Calculated properties

Cs3Cu2I5 (Pnma) | r2SCAN+rVV10 | closest Cu–Cu contact distance: 2.45 angstrom | shortest Cu–I bond length: 2.50 angstrom | shortest Cs–I bond length: 3.70 angstrom
AlN (aluminum nitride) (P4$_2$/mnm, No. 136), Eu incorporated on the Al sublattice (EuAl) | r2SCAN with HSE06 band edges | ZPL for capture of a valence-band hole (initial charge state -1): 3.51 eV | Franck–Condon shift for hole capture at charge -1: 0.69 eV | average vibrational quantum for hole capture by a center of charge -1: 74 meV | lower limit of the Huang-Rhys parameter for hole capture at q = -1: 9.3 | classical hole capture barrier (q = -1): 2.91 eV | luminescence band maximum for radiative capture of a hole by the defect with charge -1: 2.83 eV
Cd$_2$Sb$_3$I (C2/c, No. 15) | r2SCAN+rVV10 | energy above the convex hull: 0.0 meV per atom | cohesive energy per atom: 2.31 eV per atom | volumetric mass density: 6.03 g/cm3 | formation energy with SOC: -0.219 eV per atom
La$_2$Rh$_4$Sb$_3$Te (P$\bar{4}$m2, No. 115), 121Sb Mössbauer effect | r2SCAN | mean IS (vs. InSb): 1.55 mm/s
Ca$_2$Co$_3$PdGe$_2$P$_2$ (C2, No. 5) | PET-OMat-S (machine-learned potential) | lowest ω$_{opt}$(Γ) (< 0 if imaginary): 97.45 cm⁻¹
SrYMg$_4$Co$_2$ (Amm2, No. 38) | LDA | N(E) within ~0.2 eV of E$_F$: 0.827 states/eV per atom
NaBaNdGe3O9 (P212121) | r2SCAN | number of electrons in occupied 5p states per Ba atom: 5.9 | barium 5p band centre (filled states only, valence band top at zero): -9.69 eV | number of electrons in occupied 5d states per Nd atom: 1.1 | neodymium 5d band centre (filled states only, valence band top at zero): -2.09 eV | number of electrons in occupied 4s states per Ge atom: 0.6 | germanium 4s band centre (filled states only, valence band top at zero): -6.60 eV
Ba3Zn2P4 (C2/m) | r2SCAN+rVV10 (remark: without LO-TO splitting) | highest optical phonon frequency at Γ: 420 cm⁻¹
Ni$_6$AsTe$_2$ (I4mm, No. 107) | r2SCAN | number of electrons in occupied 3d states per Ni atom: 8.9 | occupied Ni 3d band center relative to the Fermi level: -1.97 eV | number of electrons in occupied 4s states per As atom: 1.6 | occupied As 4s band center relative to the Fermi level: -12.89 eV | number of electrons in occupied 4p states per As atom: 3.8 | occupied As 4p band center relative to the Fermi level: -5.73 eV
La$_2$MgIr$_3$Si$_4$ (P$\bar{4}$m2, No. 115), 193Ir Mössbauer effect | r2SCAN | average isomer shift relative to Ir metal: 0.77 mm/s
MnRhAl2 (I4/mmm) | r2SCAN | ΔE$_f$: -0.69 eV per atom
MnF3 (P42/mnm) | r2SCAN+U | in-plane (ab) electron effective mass: 4.9 m_e
C$_{26}$H$_{14}$F$_4$I$_2$N$_6$ (P$\bar{1}$, No. 2) | r2SCAN+rVV10 | shear modulus: 5.5 GPa | Young modulus: 14.3 GPa | Poisson's ratio: 0.31 | volumetric mass density: 2.09 g/cm3 | B: 11.3 GPa | universal elastic anisotropy (A$_U$): 4.1
Mg$_7$Ga (P$\bar{6}$m2, No. 187) | r2SCAN | interband contribution to ε$_2$ at 0.5 eV: 156 | interband contribution to ε$_2$ at 0.75 eV: 128 | interband contribution to ε$_2$ at 1 eV: 74 | interband contribution to ε$_2$ at 1.25 eV: 48 | interband contribution to ε$_2$ at 1.5 eV: 39 | interband contribution to ε$_2$ at 2 eV: 14
ordered CdTe$_{0.75}$Se$_{0.25}$ (010) surface (Pmm2, No. 25), CdSe termination above CdTe, from the bulk band edges | r2SCAN+rVV10 | surface IP: 5.54 eV
Sr3CoON2 (P4/mmm) | r2SCAN | √⟨u²⟩ per Cartesian component for Sr at 298 K: 0.081 angstrom | √⟨u²⟩ per Cartesian component for Co at 298 K: 0.085 angstrom | √⟨u²⟩ per Cartesian component for O at 298 K: 0.098 angstrom | √⟨u²⟩ per Cartesian component for N at 298 K: 0.088 angstrom